NaF₂ (space group P-1, triclinic); r2SCAN+rVV10; total spin moment 0.00 μB per formula unit
KMnSbCl₆ (space group P312, trigonal); DFT (r2SCAN) (remark: the magnetic order is undecided); total magnetic moment 0.00 μB per formula unit
HoH2O2Cl (space group P21/m); PBEsol+U (remark: other calculations of this phase find no net moment); magnetic moment 4.00 μB per formula unit
Ca3(PO4)2 (space group R-3m); DFT (r2SCAN); magnetic moment 0.00 μB/formula unit
Mg₂SnTe₂I₂ (space group R-3m, rhombohedral); r2SCAN+rVV10; magnetic moment 0.00 μB per formula unit
NiVO4 (space group C2/m); DFT-PBEsol; total magnetic moment per formula unit 0.53 μB
Sm₂MoSiO₈ (space group I-4m2, tetragonal); DFT (r2SCAN) (remark: 4f moments left out); total magnetic moment per formula unit 0.00 μB
wurtzstannite copper zinc silicon selenide; r2SCAN+rVV10; total spin moment 0.00 μB/formula unit
Ta₂NiS₄ (space group P-3m1, trigonal); DFT (LDA); magnetic moment per formula unit 0.00 μB
Ti2N (space group P4/nmm); DFT (r2SCAN); magnetic moment 0.00 μB per formula unit
Cu2MnFeS4 (space group P1); DFT (r2SCAN) (remark: the magnetic order is undecided); total magnetic moment 0.6 μB/formula unit
GeSbAsSe₅ (space group P2₁2₁2₁, orthorhombic); r2SCAN+rVV10; net moment 0.00 μB/formula unit
Ca₂ZnN (space group Cmcm, orthorhombic); DFT (r2SCAN); total magnetic moment per formula unit 0.00 μB
Ti₄TaNb₂ (space group P-1, triclinic); DFT (r2SCAN); net moment per formula unit 0.00 μB
Na4TiSe4 (space group P-421c); DFT (r2SCAN); total spin moment 0.00 μB per formula unit
GeSi2N4 (space group P-3m1); DFT (r2SCAN); magnetic moment per formula unit 0.00 μB
CaFe₃O₆ (space group R3, rhombohedral); r2SCAN+U; total magnetic moment per formula unit 4.0 μB
Ag₂InGaS₄ (space group I-4, tetragonal); DFT (r2SCAN); net moment 0.00 μB/formula unit
Na₂SrTa₂O₇ (space group I4/mmm, tetragonal); PBE0; total magnetic moment per formula unit 0.00 μB
LiSc₂SbTe₂ (space group P-3m1, trigonal); DFT (r2SCAN); total magnetic moment 0.00 μB per formula unit
Bi₂SiSe₅ (space group R-3m, rhombohedral); r2SCAN+rVV10; total spin moment 0.00 μB/formula unit
AgFeSiO₄ (space group I-4, tetragonal); r2SCAN+U; total spin moment 0.00 μB per formula unit
CaNi2Ga2Al (space group Cmcm); DFT-PBE; net magnetic moment 0.00 μB/formula unit
Cs3Mn2F9 (space group P63/mmc); PBE+U (remark: another spin order may be lower); magnetic moment 7.99 μB/formula unit